DFT results

r²SCAN+rVV10 gives AlSiTe [R-3m, rhombohedral] a unit cell volume (hexagonal axes, Z = 6) of 488.8 Å³. PBEsol predicts that platinum silicide [P4/nmm, tetragonal] has a cell volume V (4 atoms) of 57.30 Å³ and a volume per atom of 14.33 Å³. PET-OMAD-S+D3(BJ) (machine-learned potential) predicts that Cu2GaAlTe4 [I-42m, tetragonal] has a cell volume V of 416.0 Å³ and a number of atoms in the cell of 16. MACE-MPA-0 (machine-learned potential) predicts that Co10SiGe [C2/m, monoclinic] has a conventional cell volume of 263.9 Å³ and a number of formula units Z of 2. PET-OMat-S (machine-learned potential) predicts that V2Zn3HgGa2 [Fmmm, orthorhombic] has a volume of the conventional unit cell of 491.3 Å³ and a number of atoms in the cell of 32. r2SCAN gives Co3Cu [I4/mmm, tetragonal] a conventional cell volume (Z = 2) of 88.25 Å³. r2SCAN predicts that Y3WN5 [C2/m, monoclinic] has a volume of the conventional unit cell (36 atoms) of 520.6 Å³ and a volume per atom of 14.46 Å³. PBEsol gives In2AlAs3 [Cm, monoclinic] a unit cell volume of 631.6 Å³ and a number of formula units Z of 4. r2SCAN gives MgMoCo [Pc, monoclinic] a cell volume (Z = 26) of 1270 Å³. r²SCAN+D3(BJ) gives rock-salt magnesium selenide [Fm-3m, cubic] a conventional cell volume of 159.7 Å³ and a number of formula units Z of 4. PBE+D3(BJ) gives Pt6SeS5Te6 [P31m, trigonal] a unit cell volume (Z = 1) of 368.0 Å³ and a volume per atom of 20.45 Å³. MACE-MPA-0 (machine-learned potential) predicts that Sc3YGa2N6 [Cm, monoclinic] has a volume of the unit cell of 333.0 Å³ and a number of atoms in the cell of 24. PBEsol gives Mg3CdRh4Ge2 [Cm] a conventional cell volume of 336.4 Å³ and a number of formula units Z of 2. PBE gives GdRhF6 [R-3, rhombohedral] a volume of the unit cell (hexagonal axes, Z = 3) of 414.5 Å³. HSE06 gives Ti2N2S [P-3m1] a unit cell volume of 59.65 Å³ and a number of atoms in the cell of 5. r2SCAN predicts that LuScSe2 [R3m, rhombohedral] has a volume of the unit cell (hexagonal axes) of 256.6 Å³ and a number of formula units Z of 3.